Crystal; Symmetry; Case; Functional; Remark; Result; experiment
Pd5ScS; P4/mmm; neutral native Sc interstitial (Sc(i)), 28-atom supercell; r2SCAN+rVV10+SOC; -; electronic density of states near the Fermi level (within about 0.4 eV) 0.358 states/eV per atom; -
film of WN(10-12) (P-6m2) on ZnSe(100) (F-43m); -; -; r2SCAN+rVV10 with HSE06 band edges; this method failed a lab check: a barrier's change between two metals on one substrate; "n-SBH 1.35 eV; p-SBH 0.990 eV"; -
BaGa2SiS6; P1; -; r2SCAN; signs depend on the cell's orientation; "d11 coefficient for second-harmonic generation 11.9 pm/V; d23 coefficient for second-harmonic generation -9.33 pm/V; d33 coefficient for second-harmonic generation 7.78 pm/V; d12 coefficient for second-harmonic generation -7.17 pm/V; d16 coefficient for second-harmonic generation 7.10 pm/V; d22 coefficient for second-harmonic generation 6.56 pm/V"; -
Pmmn CuTe(001) on Fm-3m LiH(100); -; -; r2SCAN+rVV10; -; "shortest interfacial contact distance 3.19 Å; interfacial dipole energy 0.17 eV"; -
BaAu2InBi; I-4m2; (100) surface, 7.0 Å film; HISS+SOC; -; calculated band gap Eg 0.0 eV; -
Rb3Lu(PO4)2 (rubidium lutetium double phosphate); P-3m1; -; r2SCAN; -; "ΔE_hull 0.0 meV/atom; cohesive energy Ec 5.36 eV/atom; calculated density 4.63 g cm⁻³"; -
rhombohedral bismuth telluride; R-3m; temperature: 300, grain: 50; r2SCAN+rVV10; -; "lattice contribution to the thermal conductivity at 300 K, maximized over direction (Boltzmann equation, r2SCAN functional) 2.21 W m⁻¹ K⁻¹; Tr(κL)/3 of the isotopically pure material at 300 K (BTE, r2SCAN functional) 1.73 W m⁻¹ K⁻¹; relative weight of four-phonon processes in the scattering of heat-conducting phonons at 300 K (r2SCAN Boltzmann transport) 8.8 %; phonon MFP at 50% of cumulative κL at 300 K from the Boltzmann transport equation with r2SCAN 24.1 nm; r2SCAN phonon thermal conductivity in the a direction at 300 K from Boltzmann transport theory 2.21 W m⁻¹ K⁻¹; b-axis lattice thermal conductivity at 300 K from the Boltzmann transport equation with r2SCAN 2.21 W m⁻¹ K⁻¹"; thermal conductivity 2 W/(m K) (single crystal, 2.3e+19 carriers per cm³, in the basal plane, 300 K, n-type)
ordered Cd0.8Zn0.2S; R3m; -; r2SCAN; -; "percentage lattice strain Δa/a at 1% volume dilatation 0.36; percent c-axis strain at 1% volumetric strain 0.28"; -
AlRu4Sc5; P4/mmm; -; r2SCAN; -; "average net Bader charge per Sc atom 1.47 e; average net Bader charge per Ru atom -1.60 e; average net Bader charge per Al atom -0.93 e"; -
BaSbSi; P-6m2; -; AM05; -; "electronic density of states near the Fermi level (within about 0.2 eV) 0.582 states/eV per atom; ⟨vF⟩ 6.082 10⁵ m/s"; -
AuPd4W; Pmmm; -; r2SCAN; -; "W 5d orbital occupancy per atom 4.7; DOS-weighted average of E − EF over occupied W 5d states -3.12 eV; Pd 4d orbital occupancy per atom 9.3; DOS-weighted average of E − EF over occupied Pd 4d states -3.12 eV; Au 5d orbital occupancy per atom 9.7; DOS-weighted average of E − EF over occupied Au 5d states -4.25 eV"; -
BiCdNa; P6_3mc; -; r2SCAN+rVV10; -; "optical dielectric constant (real part, 633 nm) 17; ε″(633 nm) 20"; -
Ga2ZnGeAs4; I-42m; -; r2SCAN; -; "calculated density 5.29 g cm⁻³; energy relative to competing phases 1 meV/atom; cohesive energy Ec 3.15 eV/atom"; -
MnAg2Cs3Cl8; P-3m1; -; r2SCAN+U+rVV10; -; cell volume per atom 30 Å³/atom; -
BiRh2Ca5; I4/mcm; -; r2SCAN; -; density of states at the Fermi energy 0.45 per eV per atom; -
MnNi5; Cmmm; (010) surface, 15.7 Å film; PBEsol; -; "electronic density of states near the Fermi level (within about 0.2 eV) 1.438 states/eV per atom; spin polarization around the Fermi energy -11.10 %; highest spin moment of any atom 3.037 Bohr magnetons"; -